With HSE06, we obtain for α-Hf2O(PO4)2 (C2/m) a computed smallest direct gap of 6.96 eV, a computed electronic band gap Eg with SOC included of 6.76 eV and a computed smallest direct gap including spin–orbit coupling (SOC) of 6.95 eV.

Calculations on monoclinic Y2CeRb3Te6 (C2/m) with HSE06 yield a computed smallest direct gap of 2.65 eV.

With HSE06, we obtain for monoclinic Ca3Ge2P4 (P2_1/c) a computed smallest direct gap of 1.44 eV.

With r2SCAN, we obtain for tetragonal Sc2Ba3O5S (P4/mmm) a computed smallest direct gap of 3.33 eV.

Calculations on triclinic CuFe2Ti3P6O24 (P1) with HSE06 yield a computed smallest direct gap of 2.36 eV.

With HSE06, we obtain for (N2H6)(H2PO4)2 (P21/c) a computed smallest direct gap of 7.86 eV and a computed electronic band gap Eg with SOC included of 7.83 eV.

Calculations on rhombohedral PbBaNa2Cl6 (R3) with HSE06 yield a computed smallest direct gap of 5.22 eV, a computed electronic band gap Eg with SOC included of 4.59 eV and a computed smallest direct gap including spin–orbit coupling (SOC) of 4.61 eV.

With HSE06, we obtain for rhombohedral InAuO2 (R-3m) a computed smallest direct gap of 2.47 eV and a computed electronic band gap Eg with SOC included of 0.95 eV.

Calculations on K2GeBr4 (Fdd2) with HSE06 yield a computed smallest direct gap of 4.18 eV and a computed electronic band gap Eg with SOC included of 4.05 eV.

Calculations on chalcopyrite InGaP2 (I-42d) with HSE06 yield a computed smallest direct gap of 1.97 eV and a computed electronic band gap Eg with SOC included of 1.95 eV. Measurements on Ga0.5In0.5P (alloy, F-43m) find a band gap of 1.9 eV (298 K, direct, random alloy (disordered Ga/In)). Measurements on In0.5Ga0.5P (alloy) find a band gap of 1.99 eV (13 K, direct).

Calculations on SrV(PO4)2 (C2/m) with HSE06 yield a computed smallest direct gap of 3.19 eV.

Calculations on rhombohedral Au3K2CsP2 (R-3m) with HSE06 yield a computed smallest direct gap of 1.66 eV, a computed electronic band gap Eg with SOC included of 1.41 eV and a computed smallest direct gap including spin–orbit coupling (SOC) of 1.41 eV.

Calculations on CaWO4 (I41/amd) with r²SCAN0 yield a computed smallest direct gap of 7.25 eV, a mass density of 5.36 g/cm^3 and an energy relative to the most stable decomposition products of 59 meV atom⁻¹. In the lab, CaWO4 (scheelite, I41/a) shows a density of 6.1 g/cm³ (specific gravity).

Calculations on rhombohedral ordered ZnTe0.5S0.5 (R3m) with HSE06 yield a computed smallest direct gap of 1.28 eV and a computed electronic band gap Eg with SOC included of 0.98 eV. Experimentally, ZnTe0.5S0.5 (alloy) has a band gap of 2.36 eV.

With HSE06, we obtain for trigonal SnBeNa2As2 (P3m1) a computed smallest direct gap of 1.49 eV, a computed electronic band gap Eg with SOC included of 0.89 eV and a computed smallest direct gap including spin–orbit coupling (SOC) of 1.34 eV.

With HSE06, we obtain for tetragonal SbF5 (I4/m) a computed smallest direct gap of 6.61 eV, a computed electronic band gap Eg with SOC included of 6.26 eV and a computed smallest direct gap including spin–orbit coupling (SOC) of 6.60 eV.

Calculations on tetragonal BeZnTe2 (P-4m2) with HSE06 yield a computed smallest direct gap of 2.82 eV and a computed electronic band gap Eg with SOC included of 2.26 eV.

With HSE06, we obtain for triclinic GaCsCl3 (P-1) a computed smallest direct gap of 5.06 eV and a computed electronic band gap Eg with SOC included of 5.03 eV.

With GW (G₀W₀@r²SCAN), we obtain for tetragonal NiRb2O2 (I4/mmm) a computed smallest direct gap of 4.20 eV, a computed electronic band gap Eg with SOC included of 4.10 eV, a quasiparticle weight at the valence band maximum of 0.72 and a renormalisation factor Z at the conduction-band minimum of 0.69.

With r2SCAN, we obtain for cubic Rh2CdS4 (Fd-3m) a computed smallest direct gap of 1.17 eV.

With HSE06, we obtain for Ba2MnTeO6 (Fm-3m) a computed smallest direct gap of 2.32 eV and a computed electronic band gap Eg with SOC included of 2.33 eV.

With r²SCAN+rVV10, we obtain for cubic BeTe (F-43m) a computed smallest direct gap of 4.02 eV. As measured, it has a smallest direct gap of 4.1 eV (298 K).

With HSE06, we obtain for tetragonal HfRb2Br2Cl4 (I4/mmm) a computed smallest direct gap of 4.80 eV, a computed electronic band gap Eg with SOC included of 4.61 eV and a computed smallest direct gap including spin–orbit coupling (SOC) of 4.61 eV.

With HSE06, we obtain for Np2PON (P3m1) a computed smallest direct gap of 1.52 eV.

With HSE06, we obtain for monoclinic WZnCa2O6 (C2/m) a computed smallest direct gap of 4.65 eV, a computed electronic band gap Eg with SOC included of 4.43 eV and a computed smallest direct gap including spin–orbit coupling (SOC) of 4.51 eV.

Calculations on monoclinic VLi2OF4 (Cc) with HSE06 yield a computed smallest direct gap of 3.72 eV.

Calculations on rhombohedral Np3CeCs2O12 (R-3m) with r²SCAN+U yield a computed smallest direct gap of 2.25 eV and a computed electronic band gap Eg with SOC included of 1.86 eV.

With HSE06, we obtain for C14H10CdN6Zn (Cccm) a computed smallest direct gap of 5.20 eV and a computed electronic band gap Eg with SOC included of 5.20 eV.

Calculations on rhombohedral BiRbTe2 (R-3m) with HSE06 yield a computed smallest direct gap of 1.85 eV.

With r2SCAN, we obtain for rhombohedral PtSrF6 (R-3) a computed smallest direct gap of 3.30 eV and a computed electronic band gap Eg with SOC included of 3.01 eV.

With HSE06, we obtain for Gd2GaSbO7 (Imma) a computed smallest direct gap of 4.23 eV and a computed electronic band gap Eg with SOC included of 4.23 eV.

Calculations on orthorhombic Ag3IBr2 (Imm2) with r²SCAN+rVV10 yield a computed smallest direct gap of 1.51 eV and a computed electronic band gap Eg with SOC included of 1.39 eV.